crystal & space group & functional & remark & E_form [eV per atom] \\
\hline
triclinic HfGe4Bi5 & P1 & r2SCAN+rVV10 & - & -0.04 \\
Zr3S4Se2 & P3m1 & SOGGA11 & doubtful: it includes the strain energy of another functional's geometry & -1.49 \\